Computed values

crystal & space group & system & method & remark & result \\
\hline
tetragonal Ge1 Hf1 V1(100) surface & P4/nmm, no. 129 & film 14.6 angstroms in thickness & PBEsol & - & density of electronic states g(E) within roughly 0.2 eV on either side of the Fermi level 0.673 states/eV per atom \\
TiV2O4 & Fd-3m & - & r²SCAN+U+rVV10 & - & bulk modulus B 186 GPa \\
ullmannite-type PdSbS & P213 & - & r²SCAN & - & calculated band gap E$_{g}$ 0.00 eV \\
fluorite CaF$_{2}$ & - & O-on-F substitution & HSE06 & the host may rearrange around O_F(+2) & magnetic moment (q = +2) 1 μB \\
Ba2Ag3ZnSb4 & P-4m2 & - & r²SCAN+rVV10 & - & interband imaginary permittivity ε″ at 3 eV 15; interband imaginary permittivity ε″ at 5 eV 7.0 \\
monoclinic Co1 Cr2 S1 Se3 & Cm, no. 8 & - & r²SCAN and HSE06 & - & single-crystal elastic constant C46 2.8 GPa \\
La4Te3SeS2 & Pm & - & rVV10 & doubtful & hole eff. mass (directional harmonic avg.) 1.738 m_0 \\
tetragonal Fe1 Nb5 W4 & P4/mmm, no. 123 & - & r²SCAN & - & electronic DOS at the Fermi energy 0.59 per eV per atom \\
monoclinic Ba1 La1 Mn1 Te4 & P2$_{1}$/m, no. 11 & - & r²SCAN+rVV10 & - & energy offset ΔE to the next same-spin valence band 0.00 eV \\
orthorhombic Nb1 O7 P2 & Pca2$_{1}$, no. 29 & - & r²SCAN & - & N$_{v}$ at room temperature 1.9e+20 per cm³; energy offset ΔE to the next same-spin valence band 0.00 eV \\
orthorhombic As1 Fe1 O4 & Pmn2$_{1}$, no. 31 & - & r²SCAN+U & - & total magnetic moment per atom 0.00 μB per atom \\
tetragonal As1 Ga2 N1 & P-4m2, no. 115 & shear strain of +1.5% between the [110] and [001] directions & PET-OMat-S (machine-learned potential) & - & lowest zone-centre optic mode frequency (negative when imaginary) 62.38 cm⁻¹ \\
monoclinic Cr3 Mo1 Se8 & Pm, no. 6 & T = 600 K & r²SCAN+rVV10 & metallic, and in good metals electrons carry most of the heat; the lattice part leaves out scattering by electrons, so may be too high & intragrain lattice thermal conductivity along a for a grain size of 100 nm 9.0 W/mK; κ$_{L}$ along b in a single 100 nm grain 11 W/mK; intragranular κ$_{lat}$ along the c axis (grain size 100 nm) 0.57 W/mK \\
hexagonal Ag1 As2 Ca2 Cu1 & P-6m2, no. 187 & - & MACE-MPA-0 (machine-learned potential) & - & modulus of rigidity (Hill average) 30.65 GPa; Hill Young's modulus E$_{H}$ 77.82 GPa; elastic constant C$_{11}$ 127.7 GPa; elastic constant C$_{12}$ 54.43 GPa; elastic constant C$_{13}$ 34.74 GPa; elastic constant C$_{33}$ 56.23 GPa \\
rhombohedral Al5 P1 Sb4 & R3m, no. 160 & - & r²SCAN & - & volume per atom 27.6 Å³ per atom \\
Y2Ti2Si2C & I4/mmm & - & r²SCAN & - & reflectance at 450 nm 49 %; reflectance at 550 nm 50 %; reflectance at 633 nm 49 %; reflectance at 650 nm 50 % \\